Computed values

r²SCAN gives orthorhombic Pt3AgO6 in Cmmm a unit cell volume (20 atoms) of 233.8 Å³. EAM (force field) predicts that FePt6Ni in P4/mmm has a unit cell volume (Z = 1) of 111.1 Å³ and a volume per atom of 13.89 Å³. r²SCAN predicts that tetragonal Rh3WMg2 in P4/mmm has a unit cell volume (Z = 1) of 88.08 Å³ and a volume per atom of 14.68 Å³. PET-MAD-S 1.6 (machine-learned potential) predicts that orthorhombic TiWTa3C5 in Imm2 has a unit cell volume (Z = 2) of 215.1 Å³. PBEsol predicts that rhombohedral ZnCd5Se6 in R3 has a unit cell volume (hexagonal axes) of 978.0 Å³, a number of atoms in the cell of 36 and a volume per atom of 27.17 Å³. CAM-B3LYP gives rhombohedral GaZnSbS in R3m a unit cell volume (hexagonal axes, Z = 3) of 295.0 Å³. r²SCAN gives orthorhombic Al4Sn3InLa2 in Amm2 (remark: doubtful: it relaxed to a cell whose proportions differ from the given one's by over 8%) a unit cell volume of 498.6 Å³, a number of atoms in the cell of 20 and a volume per atom of 24.93 Å³. PBE predicts that monoclinic Cd5MgS3Te3 in Pm has a unit cell volume (12 atoms) of 359.6 Å³. PBEsol gives hexagonal SiGeO4 in P63 a unit cell volume of 192.5 Å³ and a number of formula units Z of 2. PET-OMat-S (machine-learned potential) predicts that PtCo2Ni in P3m1 has a unit cell volume of 49.38 Å³ and a number of atoms in the cell of 4. MACE-MPA-0 (machine-learned potential) predicts that tetragonal Mn2Sr3O5Br2 in I4/mmm (remark: doubtful: it relaxed to a cell whose proportions differ from the given one's by over 8%) has a unit cell volume (24 atoms) of 467.7 Å³. r²SCAN predicts that Ag in Fm-3m has a unit cell volume (4 atoms) of 69.22 Å³ and a volume per atom of 17.31 Å³. r²SCAN gives tetragonal NbTi2Ge2 in P4/mbm a unit cell volume (Z = 2) of 161.5 Å³ and a volume per atom of 16.15 Å³. PBEsol predicts that tetragonal HgAu2SiSe4 in I-42m has a unit cell volume (Z = 2) of 399.1 Å³. PBE gives monoclinic GaIn3NAs3 in Pm a unit cell volume of 193.9 Å³ and a number of atoms in the cell of 8. OFR2 gives diamond (C) a unit cell volume of 45.68 Å³ and a number of atoms in the cell of 8. r²SCAN+rVV10 predicts that orthorhombic VO2H in Pna21 has a unit cell volume of 129.6 Å³ and a number of formula units Z of 4. r²SCAN+rVV10 gives KAgPtCl6 in R3 a unit cell volume (hexagonal axes) of 684.2 Å³, a number of atoms in the cell of 27 and a volume per atom of 25.34 Å³. MACE-MPA-0 (machine-learned potential) gives orthorhombic Ti12CO3N2 in Cmm2 a unit cell volume (36 atoms) of 447.3 Å³. PBEsol predicts that Au2Ag6As in Immm has a unit cell volume (18 atoms) of 304.1 Å³. rigid-ion Morse (force field) predicts that rhombohedral Sn2CoMnO6 in R3 (remark: not the ground state) has a unit cell volume (hexagonal axes, 30 atoms) of 345.7 Å³. r²SCAN+D3(BJ) predicts that orthorhombic LiNaRbH3 in Imm2 has a unit cell volume of 184.2 Å³, a number of atoms in the cell of 12 and a volume per atom of 15.35 Å³. HSEsol gives Pd12In3Sn in P4/mmm a unit cell volume of 248.2 Å³, a number of atoms in the cell of 16 and a volume per atom of 15.51 Å³. r²SCAN predicts that cubic Ir3Y in Pm-3m has a unit cell volume of 65.48 Å³, a number of atoms in the cell of 4 and a volume per atom of 16.37 Å³.